Computed values

| compound | space group | functional | result |
|---|---|---|---|
| Sr2Na2NiO2Se2 | I4/mmm | PET-OMat-S (machine-learned potential) | unit cell volume 352.8 Å³; number of atoms in the cell 18 |
| Sm2AlGe3 | Pnma | r2SCAN meta-GGA | unit cell volume (Z = 4) 529.0 Å³ |
| C19H8AuCl10Tl | P-1 | r2SCAN+rVV10 | unit cell volume (78 atoms) 1167 Å³ |
| LiMn2Cl6 | C2/c | r2SCAN+U | unit cell volume 756.4 Å³; number of formula units Z 4 |
| ordered Zr0.5Hf0.5N | Pmmn | PET-OMat-S (machine-learned potential) | unit cell volume 95.50 Å³; number of atoms in the cell 8; volume per atom 11.94 Å³ |
| TaMo2Si2C5 | P3m1 | DFT-LDA | unit cell volume 117.5 Å³; number of formula units Z 1 |
| KCO | I4/mmm | r2SCAN meta-GGA | unit cell volume (Z = 4) 194.2 Å³; volume per atom 16.18 Å³ |
| Li4SrCu2 | Cmmm | r2SCAN meta-GGA | unit cell volume 288.3 Å³; number of formula units Z 2; volume per atom 20.59 Å³ |
| Cu2CdTiS4 | I-42m | PET-MAD-S 1.6 (machine-learned potential) | unit cell volume 320.4 Å³; number of formula units Z 2 |
| Mg2Te13 | C2 | r2SCAN+rVV10 | unit cell volume 982.8 Å³; number of formula units Z 2; volume per atom 32.76 Å³ |
| Rh2MnSi | Pnma | r2SCAN meta-GGA | unit cell volume (Z = 4) 222.2 Å³ |
| CAl4Cl6O | R3m | r2SCAN+rVV10 | unit cell volume (hexagonal axes, 36 atoms) 925.2 Å³ |
| BaZnGa3 | I4mm | r2SCAN+SOC | unit cell volume 220.9 Å³; number of formula units Z 2 |
| CaLa2AlO | P4/mmm | DFT (PBEsol) | unit cell volume 118.4 Å³; number of atoms in the cell 5 |
| NiMn2TaO6 | P1 | r2SCAN meta-GGA | unit cell volume (Z = 1) 107.8 Å³ |
| LiCo2GaS4 | I-42m | DFT (PBEsol) | unit cell volume (16 atoms) 281.6 Å³ |